DFT results

Y$_{2}$CdGa$_{3}$Ge in Cmmm
functional: r2SCAN
conventional cell volume (28 atoms): 576.0 Å³